We ran DFT-r2SCAN on HfNbV4 (space group F-43m) and found that its unit-cell volume is 373.4 Å³ and its number of formula units Z is 4.

When rhombohedral CrTi2N (space group R-3m, #166) is calculated with PET-OMat-S (machine-learned potential), the volume of the conventional unit cell (hexagonal axes) is 147.5 Å³ and the number of formula units Z is 3.